| Compound | Symmetry | Theory | Remark | Result |
|---|---|---|---|---|
| Pt<sub>2</sub>Pd<sub>2</sub>Fe<sub>3</sub> | C2/m, no. 12 | r2SCAN meta-GGA | - | magnetic moment 10.70 μB/formula unit |
| Fr<sub>4</sub>Sb<sub>2</sub>S<sub>5</sub> | P1, no. 1 | r²SCAN+rVV10 | - | total magnetization 0.00 μB per formula unit |
| Rb2S | Pnma | r²SCAN+rVV10 | - | total magnetic moment 0.00 μB per formula unit |
| Pt<sub>2</sub>Ni<sub>5</sub> | C2/c, no. 15 | r2SCAN meta-GGA | - | magnetic moment 4.65 μB/formula unit |
| CoFe2V3O8 | R-3m | r2SCAN meta-GGA | - | net magnetic moment 0.00 μB/formula unit |
| FeMnCo<sub>2</sub>Sc<sub>2</sub>Ge<sub>4</sub> | C222, no. 21 | rMS-RPBEl | not the ground state | net moment m per formula unit 7.81 μ_B |
| TiGdO<sub>3</sub>Cl | C2/m, no. 12 | r2SCAN meta-GGA | - | total spin moment 0.00 μB/formula unit |
| BaMgRu2O8 | I-4 | LAK | another spin order may be lower | net moment 2.00 μB/formula unit |
| Zn<sub>2</sub>SrGe<sub>2</sub>O<sub>7</sub> | Pmn2<sub>1</sub>, no. 31 | r2SCAN meta-GGA | - | net magnetic moment 0.00 μB/formula unit |
| WCaON<sub>2</sub> | Pna2<sub>1</sub>, no. 33 | r2SCAN meta-GGA | - | total magnetic moment 0.00 μB/formula unit |
| RhLaTe | Pnma, no. 62 | GGA-PBE | - | total magnetic moment per formula unit 0.00 μB |
| VSn<sub>2</sub>YLa<sub>12</sub>O<sub>24</sub> | R-3, no. 148 | r2SCAN meta-GGA | - | total magnetic moment 0.00 μB/formula unit |
| SrB<sub>2</sub>O<sub>4</sub> | Pbcn, no. 60 | r²SCAN+rVV10 | - | total spin moment per formula unit 0.00 μB |
| YbLiO<sub>2</sub> | I4<sub>1</sub>/amd, no. 141 | r2SCAN meta-GGA | - | total magnetic moment per formula unit 1.0 μB |
| Cu<sub>5</sub>LiB<sub>12</sub>O<sub>24</sub> | I-4, no. 82 | r2SCAN meta-GGA | the magnetic order is undecided | magnetic moment 4.00 μB/formula unit |
| Cr<sub>2</sub>TeO<sub>6</sub> | P-31m, no. 162 | r²SCAN+rVV10 | - | magnetic moment per formula unit 0.00 μB |
| Ti2SnO4 | Cmmm | r²SCAN+U+rVV10 | the magnetic order is undecided | net moment m per formula unit 0.09 μ_B |
| V<sub>3</sub>CrC<sub>2</sub>N<sub>2</sub> | P-6m2, no. 187 | r2SCAN meta-GGA | another spin order may be lower | magnetic moment 2.98 μB/formula unit |
| AuAgPd<sub>2</sub>V<sub>2</sub> | C2, no. 5 | WC | - | total spin moment per formula unit 0.00 μB |
| Ag<sub>7</sub>FeAs<sub>4</sub> | C2/c, no. 15 | GGA-PBE | another spin order may be lower | magnetic moment per formula unit 3.07 μB |
| NiLiNaH<sub>4</sub> | Pmmm, no. 47 | r2SCAN meta-GGA | - | net moment m per formula unit 0.00 μ_B |
| Ba4InAs3Te | Cmmm | r²SCAN+rVV10 | - | magnetic moment 0.00 μB per formula unit |
| CuSO<sub>3</sub> | C2/m, no. 12 | r²SCAN+rVV10 | - | net moment 0.00 μB/formula unit |
| GaMnLa<sub>2</sub>O<sub>6</sub> | R-3, no. 148 | r2SCAN meta-GGA | another spin order may be lower | total magnetic moment per formula unit 4.0 μB |
| Ba3Nb2S7 | I4/mmm | r2SCAN meta-GGA | - | total magnetic moment 0.00 μB per formula unit |
| LaTeBr | Pmmn, no. 59 | r²SCAN+rVV10 | - | total magnetic moment per formula unit 0.00 μB |
| ScS<sub>2</sub> | Immm, no. 71 | r2SCAN meta-GGA | - | net moment 0.00 μB/formula unit |
| Ta<sub>2</sub>CaO<sub>6</sub> | Pmc2<sub>1</sub>, no. 26 | r2SCAN meta-GGA | - | magnetic moment per formula unit 0.00 μB |
| Ni<sub>2</sub>Sc<sub>7</sub>Te<sub>2</sub> | Imm2, no. 44 | r2SCAN meta-GGA | the magnetic order is undecided | net moment per formula unit 0.69 μB |
| Ni<sub>5</sub>Fe | P4/mmm, no. 123 | r2SCAN meta-GGA | another spin order may be lower | net moment 6.53 μB/formula unit |
| ReNa<sub>2</sub>O<sub>3</sub> | P6<sub>3</sub>/mcm, no. 193 | r²SCAN+rVV10 | - | magnetic moment 0.00 μB per formula unit |
| Al<sub>4</sub>CoRh<sub>5</sub> | P4/mmm, no. 123 | HSE06 hybrid DFT | - | total spin moment per formula unit 2.97 μB |